InGaAs2 (112) [zincblende (110)]/AlInAs2 (112) [zincblende (110)] heterojunction, coincidence cell 2
functional: r2SCAN+rVV10 with dielectric-dependent hybrid r2SCAN band edges
remark: not checked against measurements
band offset VBM(InGaAs2) − VBM(AlInAs2): 0.33 eV
band offset CBM(InGaAs2) − CBM(AlInAs2): -0.67 eV

TiO2 (112) [I41/amd]/SrTiO3 (100) heterojunction
functional: r2SCAN+rVV10
remark: this method missed its lab check
band offset VBM(TiO2) − VBM(SrTiO3): -0.37 eV
band offset CBM(TiO2) − CBM(SrTiO3): -0.13 eV
measured: the interface of SrTiO3 with TiO2 (anatase): valence band offset 0.2 eV (TiO2's edge is the higher)

BaTe (100)/WO3 (001) heterojunction
functional: r2SCAN+rVV10 with HSE06 band edges
band offset VBM(BaTe) − VBM(WO3): 2.40 eV
band offset CBM(BaTe) − CBM(WO3): 2.78 eV

hexagonal CdSe (10-10)/NaBr (100) heterojunction
functional: r2SCAN+rVV10 with HSE06 band edges
band offset VBM(CdSe) − VBM(NaBr): 1.45 eV
band offset CBM(CdSe) − CBM(NaBr): -2.43 eV

I-42d CuInS2(110) on Pnma SrTa2O6(001)
functional: r2SCAN+rVV10 with HSE06 band edges
band offset VBM(CuInS2) − VBM(SrTa2O6): 2.26 eV
band offset CBM(CuInS2) − CBM(SrTa2O6): -1.36 eV

SrF2 (111)/BaHfN2 (001) heterojunction
functional: r2SCAN+rVV10 with HSE06 band edges
band offset VBM(SrF2) − VBM(BaHfN2): -6.60 eV
band offset CBM(SrF2) − CBM(BaHfN2): 0.325 eV

Sb2Te3 (0001)/SnO2 (101) heterojunction
functional: r2SCAN+rVV10 with HSE06 band edges
band offset VBM(Sb2Te3) − VBM(SnO2): 2.87 eV
band offset CBM(Sb2Te3) − CBM(SnO2): 0.233 eV

P21/c Ba3As14(010) on I4/mmm CaO2(001)
functional: r2SCAN+rVV10 with HSE06 band edges
band offset VBM(Ba3As14) − VBM(CaO2): 2.36 eV
band offset CBM(Ba3As14) − CBM(CaO2): -0.99 eV

P4mm PbTiO3(100) on P63/mmc YSF(10-10)
functional: r2SCAN+rVV10 with HSE06 band edges
band offset VBM(PbTiO3) − VBM(YSF): 0.87 eV
band offset CBM(PbTiO3) − CBM(YSF): 0.19 eV

F-43m InAs(110) on I-42d CuGaTe2(110)
functional: HSE06 hybrid DFT
band offset VBM(InAs) − VBM(CuGaTe2): -0.27 eV

cubic ZrO2 (111)/NiF2 (100) heterojunction
functional: r2SCAN+rVV10 with HSE06 band edges
band offset VBM(ZrO2) − VBM(NiF2): 0.514 eV
band offset CBM(ZrO2) − CBM(NiF2): -0.480 eV

HfSe2 (0001)/RbNdS2 (10-14) heterojunction
functional: r2SCAN+rVV10 with HSE06 band edges
remark: 4f levels left out
band offset VBM(HfSe2) − VBM(RbNdS2): -0.33 eV
band offset CBM(HfSe2) − CBM(RbNdS2): -2.41 eV

TaVO5 (101)/WSe2 (0001) heterojunction
functional: r2SCAN+rVV10 with HSE06 band edges
band offset VBM(TaVO5) − VBM(WSe2): -3.46 eV
band offset CBM(TaVO5) − CBM(WSe2): -1.38 eV

4H SiC (10-10)/MgO (100) heterojunction
functional: r2SCAN+rVV10 with HSE06 band edges
band offset VBM(SiC) − VBM(MgO): 1.63 eV
band offset CBM(SiC) − CBM(MgO): -1.92 eV

GaSb (110)/SrCaSi (100) heterojunction
functional: r2SCAN+rVV10 with HSE06 band edges
band offset VBM(GaSb) − VBM(SrCaSi): 0.486 eV
band offset CBM(GaSb) − CBM(SrCaSi): 0.259 eV

YAlO3 (100)/Sr3BiN (110) heterojunction
functional: r2SCAN+rVV10 with HSE06 band edges
band offset VBM(YAlO3) − VBM(Sr3BiN): -5.14 eV
band offset CBM(YAlO3) − CBM(Sr3BiN): 1.49 eV

InAs (110)/CdZnTe2 (100) [zincblende (110)] heterojunction, coincidence cell 2
functional: HSE06 hybrid DFT
remark: not checked against measurements
band offset VBM(InAs) − VBM(CdZnTe2): 0.03 eV
band offset CBM(InAs) − CBM(CdZnTe2): -1.21 eV

MgCl2 (0001)/Sc2S3 (001) heterojunction
functional: r2SCAN+rVV10 with HSE06 band edges
band offset VBM(MgCl2) − VBM(Sc2S3): -3.47 eV
band offset CBM(MgCl2) − CBM(Sc2S3): 1.60 eV

F-43m GaAs(110) on Amm2 BaTiO3(010)
functional: r2SCAN+rVV10 with HSE06 band edges
band offset VBM(GaAs) − VBM(BaTiO3): 3.46 eV
band offset CBM(GaAs) − CBM(BaTiO3): 1.25 eV

SrHBr (001)/monoclinic Ga2O3 (100) heterojunction
functional: r2SCAN+rVV10 with HSE06 band edges
band offset VBM(SrHBr) − VBM(Ga2O3): 0.896 eV
band offset CBM(SrHBr) − CBM(Ga2O3): 1.50 eV

SrV2O6 (100)/Bi2Se3 (0001) heterojunction
functional: r2SCAN+rVV10 with HSE06 band edges
band offset VBM(SrV2O6) − VBM(Bi2Se3): -3.65 eV
band offset CBM(SrV2O6) − CBM(Bi2Se3): 0.333 eV

SiGe (110)/Ag2O (110) heterojunction
functional: r2SCAN+rVV10 with HSE06 band edges
band offset VBM(SiGe) − VBM(Ag2O): 0.78 eV
band offset CBM(SiGe) − CBM(Ag2O): 0.76 eV

Ba4Sb2O (101)/Y2SiO5 (11-1) heterojunction
functional: r2SCAN+rVV10 with HSE06 band edges
band offset VBM(Ba4Sb2O) − VBM(Y2SiO5): 3.95 eV
band offset CBM(Ba4Sb2O) − CBM(Y2SiO5): -1.66 eV

BeTe (100)/ZnSnP2 (100) heterojunction, coincidence cell 2
functional: r2SCAN+rVV10 with HSE06 band edges
remark: not checked against measurements
band offset VBM(BeTe) − VBM(ZnSnP2): -0.29 eV
band offset CBM(BeTe) − CBM(ZnSnP2): 0.38 eV